First-principles data

With r2SCAN+D3(BJ), we obtain for WSeS in Cm an average bond length from S to its 3 closest atoms of 2.404 Å and an average bond length from Se to its 3 closest atoms of 2.532 Å.